We ran r2SCAN+rVV10 on ordered Ba0.75Ca0.25S (space group P4/mmm) and found that its bulk modulus is 49 GPa. We ran r2SCAN+rVV10 on Ba2Cd2Sb3 (space group C2/m) (at 300 K) and found that its lattice thermal conductivity (a) is 1.1 W/(m K), its lattice thermal conductivity (b) is 1.6 W/(m K) and its lattice thermal conductivity (c) is 1.3 W/(m K). We ran r2SCAN+rVV10 on glassy hafnium aluminum zirconium oxynitride (Hf0.7Al0.22Zr0.08O1.15N0.493) (remark: a learned potential made the glass) and found that its harmonic heat capacity (100 K) is 0.119 J/(g K), its harmonic heat capacity (150 K) is 0.180 J/(g K), its harmonic heat capacity (200 K) is 0.229 J/(g K), its harmonic heat capacity (250 K) is 0.268 J/(g K), its harmonic heat capacity (300 K) is 0.297 J/(g K) and its harmonic heat capacity (400 K) is 0.334 J/(g K). When Ba2FeScO5 (space group P21/m) is calculated with r2SCAN+U and HSE06, the electronic permittivity is 4.01, the ionic permittivity is 16.1, the refractive index is 2.00, the birefringence is 0.021, the reflectance below the gap is 0.112 and the electronic polarisability is 16.7 Å³ per formula unit.